DFT results

Al4PSbAs2 (space group I-4); MACE-MPA-0 (machine-learned potential); unit cell volume 383.0 Å³; number of formula units Z 2
Y3Ga5S12 (yttrium gallium sulfide) (space group #230); DFT-r2SCAN; unit cell volume (Z = 8) 3357 Å³